Calculated properties

Within DFT-PBEsol, KPN2 (space group Fd-3m) is found to have a cell volume per atom of 12.9 Å^3/atom.
NiIr3 (space group R-3m) was studied in DFT-r2SCAN, where its cell volume per atom equals 13.4 Å^3/atom.